Q: What does r2SCAN+rVV10 give for Pa2CI2 [#164]?
A: The conventional cell volume (5 atoms) is 130.6 Å³.